{"compound": "a-Ge–Sb–Te (14 at.% Ge, 29 at.% Sb and 57 at.% Te)", "method": "r²SCAN with HSE06's shift", "remark": "a learned potential made the glass; this method failed a lab check: Tauc gap, between like materials", "calculated Tauc gap [eV]": 0.694}
{"compound": "a-SiAlPOx (Si:Al:P = 86:9:5)", "method": "r²SCAN with HSE06's shift", "remark": "a learned potential made the glass", "calculated Tauc gap [eV]": 7.428, "refractive index at 633 nm": 1.477}
{"compound": "a-Si-B-O-N (cation ratio Si:B = 66:34, N/(N+O) = 0.05)", "method": "r²SCAN with HSE06's shift", "remark": "a learned potential made the glass", "calculated Tauc gap [eV]": 6.875, "refractive index at 633 nm": 1.485}
{"compound": "a-B₀.₅₆Al₀.₂₃Na₀.₂₁Ox", "method": "r²SCAN with HSE06's shift", "remark": "a learned potential made the glass", "calculated Tauc gap [eV]": 6.962, "refractive index at 633 nm": 1.480}
{"compound": "a-AlHfOx (Al:Hf = 87:13)", "method": "r²SCAN with HSE06's shift", "remark": "a learned potential made the glass", "calculated Tauc gap [eV]": 5.908, "refractive index at 633 nm": 1.742}
{"compound": "a-Al₀.₆₁Hf₀.₃₄Si₀.₀₅Ox", "method": "r²SCAN with HSE06's shift", "remark": "a learned potential made the glass", "calculated Tauc gap [eV]": 6.046, "refractive index at 633 nm": 1.831}
{"compound": "a-Al₀.₅₄Mg₀.₃₇Si₀.₀₉Ox", "method": "r²SCAN with HSE06's shift", "remark": "a learned potential made the glass", "calculated Tauc gap [eV]": 5.175, "refractive index at 633 nm": 1.653}
{"compound": "a-Hf-La-Al-O-N (cation ratio Hf:La:Al = 71:23:6, N/(N+O) = 0.36)", "method": "r²SCAN with HSE06's shift", "remark": "a learned potential made the glass", "calculated Tauc gap [eV]": 3.586, "refractive index at 633 nm": 2.311}
{"compound": "a-Al₀.₅₁Sr₀.₄₉Ox", "method": "r²SCAN with HSE06's shift", "remark": "a learned potential made the glass", "calculated Tauc gap [eV]": 4.893, "refractive index at 633 nm": 1.704}
{"compound": "a-In–Ge–Te–S (9 at.% In, 47 at.% Ge, 14 at.% Te and 30 at.% S)", "method": "r²SCAN with HSE06's shift", "remark": "a learned potential made the glass; this method failed a lab check: Tauc gap, between like materials", "calculated Tauc gap [eV]": 0.545}
{"compound": "a-Al₀.₄Zr₀.₂₇Hf₀.₂₂Te₀.₁₁Ox", "method": "r²SCAN with HSE06's shift", "remark": "a learned potential made the glass", "calculated Tauc gap [eV]": 4.727, "refractive index at 633 nm": 1.994}
{"compound": "a-Al₀.₅₃B₀.₃₉Li₀.₀₈Ox", "method": "r²SCAN with HSE06's shift", "remark": "a learned potential made the glass", "calculated Tauc gap [eV]": 6.511, "refractive index at 633 nm": 1.594}
{"compound": "amorphous Zr57Ta27Al16 oxide", "method": "r²SCAN with HSE06's shift", "remark": "a learned potential made the glass", "calculated Tauc gap [eV]": 4.883, "refractive index at 633 nm": 2.113}
{"compound": "amorphous Si32Al31B31Zr6 oxide", "method": "r²SCAN with HSE06's shift", "remark": "a learned potential made the glass", "calculated Tauc gap [eV]": 6.046, "refractive index at 633 nm": 1.579}
{"compound": "a-ZrZnOx (Zr:Zn = 91:9)", "method": "r²SCAN with HSE06's shift", "remark": "a learned potential made the glass", "calculated Tauc gap [eV]": 5.119, "refractive index at 633 nm": 2.191}
{"compound": "a-Zr₀.₅₇Al₀.₄₃Ox", "method": "r²SCAN with HSE06's shift", "remark": "a learned potential made the glass", "calculated Tauc gap [eV]": 5.366, "refractive index at 633 nm": 2.006}
{"compound": "a-Al₀.₄₅B₀.₂₅Ba₀.₂₁Si₀.₀₉Ox", "method": "r²SCAN with HSE06's shift", "remark": "a learned potential made the glass", "calculated Tauc gap [eV]": 6.151, "refractive index at 633 nm": 1.622}
{"compound": "a-Si-Al-Zr-O-N (cation ratio Si:Al:Zr = 74:18:8, N/(N+O) = 0.74)", "method": "r²SCAN with HSE06's shift", "remark": "a learned potential made the glass", "calculated Tauc gap [eV]": 3.776, "refractive index at 633 nm": 1.988}
{"compound": "amorphous Al62Zr33Ti5 oxide", "method": "r²SCAN with HSE06's shift", "remark": "a learned potential made the glass", "calculated Tauc gap [eV]": 4.532, "refractive index at 633 nm": 1.923}
{"compound": "a-Sb–Te–Se (37 at.% Sb, 54 at.% Te and 9 at.% Se)", "method": "r²SCAN with HSE06's shift", "remark": "a learned potential made the glass; this method failed a lab check: Tauc gap, between like materials", "calculated Tauc gap [eV]": 0.693}
{"compound": "amorphous Hf49Zr22Al16Y13 oxide", "method": "r²SCAN with HSE06's shift", "remark": "a learned potential made the glass", "calculated Tauc gap [eV]": 5.35, "refractive index at 633 nm": 2.049}
{"compound": "a-HfTiTaOx (Hf:Ti:Ta = 83:9:8)", "method": "r²SCAN with HSE06's shift", "remark": "a learned potential made the glass", "calculated Tauc gap [eV]": 4.49, "refractive index at 633 nm": 2.126}
{"compound": "a-La₀.₄₃Al₀.₃₇Hf₀.₂Ox", "method": "r²SCAN with HSE06's shift", "remark": "a learned potential made the glass", "calculated Tauc gap [eV]": 5.593, "refractive index at 633 nm": 1.928}
{"compound": "a-HfTiZrOx (Hf:Ti:Zr = 60:26:14)", "method": "r²SCAN with HSE06's shift", "remark": "a learned potential made the glass", "calculated Tauc gap [eV]": 4.411, "refractive index at 633 nm": 2.153}
{"compound": "a-Si₀.₇₃Mg₀.₂₁Al₀.₀₆Ox", "method": "r²SCAN with HSE06's shift", "remark": "a learned potential made the glass", "calculated Tauc gap [eV]": 6.502, "refractive index at 633 nm": 1.533}
{"compound": "amorphous Hf90Mg10 oxynitride with 15% N", "method": "r²SCAN with HSE06's shift", "remark": "a learned potential made the glass", "calculated Tauc gap [eV]": 4.172, "refractive index at 633 nm": 2.174}
{"compound": "a-Ta₀.₅₆Si₀.₂₉Hf₀.₁₅Ox", "method": "r²SCAN with HSE06's shift", "remark": "a learned potential made the glass", "calculated Tauc gap [eV]": 4.936, "refractive index at 633 nm": 1.899}
{"compound": "a-Si₀.₄₄Al₀.₂₅B₀.₂₃Zn₀.₀₈Ox", "method": "r²SCAN with HSE06's shift", "remark": "a learned potential made the glass", "calculated Tauc gap [eV]": 5.803, "refractive index at 633 nm": 1.536}
{"compound": "a-Zr₀.₅₂Ta₀.₂₅Al₀.₂₃Ox", "method": "r²SCAN with HSE06's shift", "remark": "a learned potential made the glass", "calculated Tauc gap [eV]": 4.956, "refractive index at 633 nm": 2.067}
{"compound": "a-Si₀.₇₄Zr₀.₂₁Al₀.₀₅Ox", "method": "r²SCAN with HSE06's shift", "remark": "a learned potential made the glass", "calculated Tauc gap [eV]": 5.956, "refractive index at 633 nm": 1.620}
{"compound": "a-Hf₀.₅₈Zr₀.₂₃La₀.₁₉Ox", "method": "r²SCAN with HSE06's shift", "remark": "a learned potential made the glass", "calculated Tauc gap [eV]": 5.38, "refractive index at 633 nm": 2.086}
{"compound": "a-Si₀.₇₅Y₀.₁₃Sr₀.₁₂Ox", "method": "r²SCAN with HSE06's shift", "remark": "a learned potential made the glass", "calculated Tauc gap [eV]": 6.67, "refractive index at 633 nm": 1.575}